PBEsol predicts that L21 AuAgZn2 has a conventional cell volume (Z = 4) of 243.7 Å³. r2SCAN+rVV10 gives Lu6PtI10 (P-1, No. 2) a conventional cell volume of 604.7 Å³ and a number of formula units Z of 1. vdW-DF2 predicts that Sc3Cu3Se4S2 (Cm) has a conventional cell volume of 531.3 Å³, a number of atoms in the cell of 24 and a volume per atom of 22.14 Å³. r2SCAN+U gives Ba2LaFeO5 (P2_1/c, No. 14) a conventional cell volume (36 atoms) of 632.5 Å³. PBE+D3(BJ) predicts that WMoS4 (Pm) has a conventional cell volume of 103.6 Å³ and a number of atoms in the cell of 6. r²SCAN predicts that In2IrO5 (Cc, No. 9) has a conventional cell volume (96 atoms) of 1167 Å³. r2SCAN+U gives LaBiCo2O6 (P4mm, No. 99) a conventional cell volume of 131.7 Å³ and a number of formula units Z of 1. r²SCAN gives CoPt4Zn (P4/mmm, No. 123) a conventional cell volume of 85.56 Å³ and a number of atoms in the cell of 6. PBEsol gives Cd2ZnS2Se (P3m1) a conventional cell volume of 143.8 Å³ and a number of formula units Z of 1. PBEsol gives Pd2AuInSn (P3m1, No. 156) a conventional cell volume of 94.73 Å³ and a number of atoms in the cell of 5. r2SCAN+rVV10 gives AgZn3GaS5 (P1, No. 1) a conventional cell volume of 402.2 Å³, a number of atoms in the cell of 20 and a volume per atom of 20.11 Å³. GAM predicts that Sr3Mg2As4 (C2/m, No. 12) has a conventional cell volume (18 atoms) of 501.4 Å³ and a volume per atom of 27.85 Å³. r²SCAN gives Ac2RuZn (Amm2) a conventional cell volume of 225.8 Å³ and a number of formula units Z of 2. HSE06 predicts that Ti2AgAu5 (Cmmm) has a conventional cell volume (Z = 2) of 271.2 Å³ and a volume per atom of 16.95 Å³. r²SCAN predicts that Cd2AgInS4 (Cm, No. 8) has a conventional cell volume of 400.9 Å³, a number of atoms in the cell of 16 and a volume per atom of 25.06 Å³. PBE predicts that Hf2CN (R-3m) has a conventional cell volume (hexagonal axes) of 145.5 Å³, a number of atoms in the cell of 12 and a volume per atom of 12.12 Å³.